DFT results

formula & symmetry & method & result \\
\hline
La4Rh2Cu & Cm & r²SCAN & energy above hull 47 meV/atom; cohesive energy 4.87 eV/atom; states at Fermi level 0.74 per eV per atom; unenhanced Sommerfeld coefficient 12.18 mJ/(mol K²); density 7.11 g/cm³ \\
tetragonal Rh$_{3}$IrZn$_{4}$ & P4/mmm, tetragonal & r²SCAN & energy above hull 24 meV/atom; cohesive energy 4.04 eV/atom; states at Fermi level 0.55 per eV per atom; unenhanced Sommerfeld coefficient 10.24 mJ/(mol K²); density 11.85 g/cm³; formation energy with spin-orbit coupling -0.365 eV/atom \\
orthorhombic NbVNi$_{3}$ & Cmcm, orthorhombic & r²SCAN & energy above hull 88 meV/atom; cohesive energy 5.17 eV/atom; states at Fermi level 0.91 per eV per atom; unenhanced Sommerfeld coefficient 10.75 mJ/(mol K²); density 8.52 g/cm³ \\
tetragonal Sc$_{3}$SiC & P4/mbm, tetragonal & r²SCAN & energy above hull 0.0 meV/atom; cohesive energy 5.65 eV/atom; states at Fermi level 0.50 per eV per atom; unenhanced Sommerfeld coefficient 5.85 mJ/(mol K²); density 3.37 g/cm³ \\
hexagonal Y$_{5}$Sc$_{4}$ & P6$_{3}$/mcm, hexagonal & r²SCAN & energy above hull 79 meV/atom; cohesive energy 4.00 eV/atom; states at Fermi level 1.02 per eV per atom; unenhanced Sommerfeld coefficient 21.60 mJ/(mol K²); density 3.95 g/cm³ \\
Ca5Sn2 & Cccm & r²SCAN & energy above hull 50 meV/atom; cohesive energy 3.03 eV/atom; states at Fermi level 0.17 per eV per atom; unenhanced Sommerfeld coefficient 2.87 mJ/(mol K²); density 3.19 g/cm³; formation energy with spin-orbit coupling -0.607 eV/atom \\
orthorhombic perovskite CaIrO$_{3}$ & - & r²SCAN & energy above hull 39 meV/atom; cohesive energy 5.41 eV/atom; states at Fermi level 0.32 per eV per atom; unenhanced Sommerfeld coefficient 3.80 mJ/(mol K²); density 8.15 g/cm³; formation energy with spin-orbit coupling -1.892 eV/atom \\
ullmannite-type PdSbS & P2$_{1}$3, cubic & r²SCAN & energy above hull 0.0 meV/atom; cohesive energy 3.65 eV/atom; states at Fermi level 0.35 per eV per atom; unenhanced Sommerfeld coefficient 2.49 mJ/(mol K²); density 7.10 g/cm³; formation energy with spin-orbit coupling -0.442 eV/atom \\
tetragonal ScZr$_{2}$Ir$_{3}$ & P4/mmm, tetragonal & r²SCAN & energy above hull 76 meV/atom; cohesive energy 7.08 eV/atom; states at Fermi level 0.60 per eV per atom; unenhanced Sommerfeld coefficient 8.46 mJ/(mol K²); density 12.73 g/cm³; formation energy with spin-orbit coupling -0.932 eV/atom \\
Ba4Rh3ZrO12 & R-3m & r²SCAN & energy above hull 0.0 meV/atom; cohesive energy 5.53 eV/atom; states at Fermi level 0.34 per eV per atom; unenhanced Sommerfeld coefficient 16.2 mJ/(mol K²); density 6.79 g/cm³ \\
tetragonal La$_{2}$ZnGa$_{4}$Al$_{3}$ & P$\bar{4}$m2, tetragonal & r²SCAN & energy above hull 34 meV/atom; cohesive energy 3.68 eV/atom; states at Fermi level 0.28 per eV per atom; unenhanced Sommerfeld coefficient 6.7 mJ/(mol K²); density 5.74 g/cm³ \\
rhombohedral Sc$_{4}$CoPd$_{2}$Ag & R$\bar{3}$m, rhombohedral & r²SCAN & energy above hull 34 meV/atom; cohesive energy 4.57 eV/atom; states at Fermi level 0.54 per eV per atom; unenhanced Sommerfeld coefficient 10.24 mJ/(mol K²); density 6.50 g/cm³ \\
tetragonal Ru$_{2}$AlGe & P4/mmm, tetragonal & r²SCAN & energy above hull 2 meV/atom; cohesive energy 5.53 eV/atom; states at Fermi level 0.42 per eV per atom; unenhanced Sommerfeld coefficient 3.92 mJ/(mol K²); density 9.44 g/cm³ \\
monoclinic Zr$_{2}$Mn & C2/m, monoclinic & r²SCAN & energy above hull 77 meV/atom; cohesive energy 4.88 eV/atom; states at Fermi level 0.92 per eV per atom; unenhanced Sommerfeld coefficient 6.51 mJ/(mol K²); density 6.36 g/cm³ \\
Ti2GaAl3 & Cmmm & r²SCAN & energy above hull 1 meV/atom; cohesive energy 4.31 eV/atom; states at Fermi level 0.40 per eV per atom; unenhanced Sommerfeld coefficient 5.70 mJ/(mol K²); density 4.36 g/cm³ \\
Hf3Ni2Zn3 & P-62m & r²SCAN & energy above hull 39 meV/atom; cohesive energy 4.46 eV/atom; states at Fermi level 0.80 per eV per atom; unenhanced Sommerfeld coefficient 15.12 mJ/(mol K²); density 10.86 g/cm³; formation energy with spin-orbit coupling -0.362 eV/atom \\